Simulation summary

tetragonal Fe2RuIr9 (P4/mmm, no. 123)
functional: r2SCAN
EFG Vzz (Fe): -0.54 ×10²¹ V/m²
iron electric field gradient (EFG) asymmetry parameter: 0.60
EFG Vzz (Ru): -0.84 ×10²¹ V/m²
ruthenium electric field gradient (EFG) asymmetry parameter: 0.47
magnitude of the Ru quadrupole coupling constant: 9.33 MHz
highest zero-field quadrupole resonance frequency of the Ru nuclei: 2.69 MHz

orthorhombic KAgZrSe3 (Cmcm, no. 63)
functional: r²SCAN+rVV10
EFG Vzz (Zr): 4.82 ×10²¹ V/m²
zirconium electric field gradient (EFG) asymmetry parameter: 0.34
magnitude of the Zr quadrupole coupling constant: 20.5 MHz
highest zero-field quadrupole resonance frequency of the Zr nuclei: 6.02 MHz